We ran r²SCAN on CuInF5 [C2/c] and found that its volume is 13.3 A^3/atom.

When tetragonal AlPd2Mn2Ti2Ge [P-4m2, no. 115] is calculated with HSE06, the volume is 13.6 A^3/atom.

When L12 TiAl3 [Pm-3m] (-2% uniaxial strain along [110]) is calculated with LDA, the volume is 14.8 A^3/atom.

We ran r²SCAN on CaGdO(BO3) [Pnma] and found that its volume is 13.2 A^3/atom.